DFT results

- Ge1 Sb2 Se4 (space group R-3m, no. 166): r²SCAN+rVV10 area-normalized exfoliation energy 19.6 meV Å⁻², exfoliation energy per atom 39 meV/atom, ionisation energy I of the free-standing layer 5.44 eV
- C14H12N6S2 (space group P-1): r²SCAN+rVV10 calculated direct gap Eg^dir 2.49 eV